- Ga2OSc4 in #139: r²SCAN surface energy of the lowest termination of the easiest face 0.97 J/m², work function of the lowest termination of the easiest face 3.37 eV
- BaRhIn6 in P4/mmm: r²SCAN surface energy of the lowest termination of the easiest face 0.68 J/m²
- ScNiB2 in Pnma: r²SCAN surface energy of the lowest termination of the easiest face 1.98 J/m², work function of the lowest termination of the easiest face 2.99 eV